{"compound": "Bi2O3 (bismuth oxide)", "space_group": "Fd-3m", "method": "rev-vdW-DF2", "unit cell volume (80 atoms) [Å³]": 1424}
{"compound": "ZnCd3TeSe3", "space_group": "R3m", "method": "GGA-PBEsol", "volume of the conventional unit cell (hexagonal axes) [Å³]": 674.0, "number of atoms in the cell": 24}
{"compound": "Pb2TeI2", "space_group": "R-3m", "method": "HSE06+D3", "volume of the conventional unit cell (hexagonal axes) [Å³]": 558.3, "number of atoms in the cell": 15, "volume per atom [Å³]": 37.22}
{"compound": "Si7C", "space_group": "P-43m", "method": "GGA-PBEsol", "cell volume (Z = 1) [Å³]": 137.9, "volume per atom [Å³]": 17.24}
{"compound": "Ni3Rh4Ir2", "space_group": "C2/m", "method": "r2SCAN meta-GGA", "volume of the conventional unit cell [Å³]": 232.7, "number of atoms in the cell": 18, "volume per atom [Å³]": 12.93}
{"compound": "CdZn3Se2Te2", "space_group": "P-4m2", "method": "Stillinger-Weber (force field)", "volume of the conventional unit cell [Å³]": 213.6, "number of atoms in the cell": 8}
{"compound": "Rb2LiAlF6", "space_group": "P-3m1", "method": "HSE06 hybrid DFT", "cell volume V [Å³]": 152.4, "number of atoms in the cell": 10}
{"compound": "Rh10HfGe5", "space_group": "Pm", "method": "PET-OMAD-S (machine-learned potential)", "volume of the unit cell [Å³]": 224.7, "number of atoms in the cell": 16}
{"compound": "PtSnGe", "space_group": "F-43m", "method": "r2SCAN meta-GGA", "unit cell volume [Å³]": 246.1, "number of atoms in the cell": 12}
{"compound": "KAgO", "space_group": "I4/mmm", "method": "r2SCAN meta-GGA", "volume of the conventional unit cell (Z = 8) [Å³]": 527.0}
{"compound": "InGa6AlN8", "space_group": "P-42m", "method": "GFN1-xTB (tight binding)", "volume of the unit cell [Å³]": 212.9, "number of formula units Z": 1}
{"compound": "TiMoTc2", "space_group": "Fm-3m", "method": "r2SCAN meta-GGA", "unit cell volume (Z = 4) [Å³]": 237.6, "volume per atom [Å³]": 14.85}
{"compound": "Cu2CdGeTe4", "space_group": "I-42m", "method": "r2SCAN meta-GGA", "unit cell volume (Z = 2) [Å³]": 458.6}
{"compound": "V6MoGe", "space_group": "Cmmm", "method": "r2SCAN meta-GGA", "cell volume [Å³]": 216.6, "number of atoms in the cell": 16}
{"compound": "Pb2CPNIBr", "space_group": "Pm", "method": "GGA-PBEsol", "unit cell volume [Å³]": 391.6, "number of formula units Z": 2, "volume per atom [Å³]": 27.97}
{"compound": "Sb8O11", "space_group": "Imm2", "method": "r2SCAN meta-GGA", "cell volume V [Å³]": 717.4, "number of atoms in the cell": 38, "volume per atom [Å³]": 18.88}